hybrid DFT (HSE06) run on PtAuSb2 (P-3m1) finished: volume of the conventional unit cell = 89.06 Å³, number of atoms in the cell = 4
DFT (PBEsol) run on alpha-LiMgP finished: unit cell volume = 212.6 Å³, number of formula units Z = 4, volume per atom = 17.72 Å³
HSEsol run on Pt3Cu2Ga (P2/m) finished: unit cell volume = 80.71 Å³, number of formula units Z = 1
DFT (r2SCAN) run on RbAuSeTe2 (C2/c) finished: cell volume = 715.2 Å³, number of atoms in the cell = 20
DFT (PBE) run on Lu2WOs5Si2 (P4/mbm) finished: volume of the conventional unit cell (20 atoms) = 321.0 Å³
rev-vdW-DF2 run on H4GeNCl3 (R3) finished: unit cell volume (hexagonal axes) = 459.5 Å³, number of atoms in the cell = 27
DFT (r2SCAN) run on Zr8CuAl2 (P4/mmm) finished: unit cell volume (11 atoms) = 231.8 Å³
WC run on cubic PbHfO3 (Pm-3m) finished: unit cell volume (5 atoms) = 70.14 Å³
DFT (r2SCAN) run on CdTiAlGa (Pmm2) finished: unit cell volume = 133.6 Å³, number of atoms in the cell = 8
MACE-MPA-0 (machine-learned potential) run on ZnHfO3 (R-3) finished: volume of the conventional unit cell (hexagonal axes) = 356.6 Å³, number of formula units Z = 6
DFT (PBEsol) run on Cd2Ge2P3As (C2) finished: volume of the conventional unit cell = 365.4 Å³, number of formula units Z = 2
DFT (PBEsol) run on Ti3MoCN (Amm2) finished: unit cell volume = 147.4 Å³, number of formula units Z = 2
DFT (PBE) run on Pb3SnTe4 (P4/mmm) finished: cell volume V = 278.5 Å³, number of atoms in the cell = 8, volume per atom = 34.82 Å³
revTPSS run on sphalerite-type CuF finished: unit cell volume (Z = 4) = 109.9 Å³
TM run on Hf3ZrO8 (Amm2) finished: unit cell volume = 265.3 Å³, number of formula units Z = 2
DFT (PBE) run on alpha-B2O3 (P3121) finished: unit cell volume = 139.6 Å³, number of formula units Z = 3
DFT (r2SCAN) run on TaVSi4 (P6422) finished: cell volume = 244.1 Å³, number of formula units Z = 3
MACE-MPA-0 (machine-learned potential) run on LiZnSb (P4/nmm) finished: volume of the conventional unit cell (Z = 2) = 125.7 Å³, volume per atom = 20.96 Å³
r2SCAN+rVV10 run on BaGdAgSe2S (Cmcm) finished: unit cell volume = 621.1 Å³, number of atoms in the cell = 24
DFT (PBEsol) run on K2TaNbO6 (Fm-3m) finished: cell volume V = 506.8 Å³, number of formula units Z = 4, volume per atom = 12.67 Å³
PET-OMat-S (machine-learned potential) run on BeCd4S2Se3 (R3m) finished: unit cell volume (hexagonal axes, Z = 3) = 777.8 Å³
DFT (r2SCAN) run on V2RuPt2 (C2/m) finished: volume of the conventional unit cell (10 atoms) = 141.6 Å³
hybrid DFT (HSE06) run on NaPt3B (P6/mmm) finished: unit cell volume (10 atoms) = 147.1 Å³, volume per atom = 14.71 Å³
r2SCAN+rVV10 run on La2AuO2 (I4/mmm) finished: conventional cell volume (Z = 2) = 208.6 Å³
DFT (PBE) run on Sn3S2Se (P-3m1) finished: unit cell volume = 155.5 Å³, number of atoms in the cell = 6, volume per atom = 25.91 Å³
BEEF-vdW run on Cs4Cu3Ag (Pmm2) finished: conventional cell volume (8 atoms) = 356.5 Å³, volume per atom = 44.56 Å³
hybrid DFT (HSE06) run on Mg5Be2Se3Te4 (R3m) finished: unit cell volume (hexagonal axes, 42 atoms) = 1140 Å³
PET-OMat-S (machine-learned potential) run on MgCd2CuS4 (P3m1) finished: volume of the conventional unit cell (8 atoms) = 185.9 Å³
DFT (PBE) run on YInN2 (C2/m) finished: unit cell volume = 335.4 Å³, number of atoms in the cell = 24
EAM (force field) run on ZrPd2Cu (I4/mmm) (remark: doubtful: it relaxed to a cell whose proportions differ from the given one's by over 8%) finished: unit-cell volume (Z = 2) = 128.5 Å³, volume per atom = 16.06 Å³
DFT (r2SCAN) run on Pt5Ag (Pmmn) finished: unit cell volume (Z = 2) = 186.8 Å³, volume per atom = 15.57 Å³
DFT (r2SCAN) run on AgAlSe2 (P3m1) finished: unit-cell volume = 85.61 Å³, number of formula units Z = 1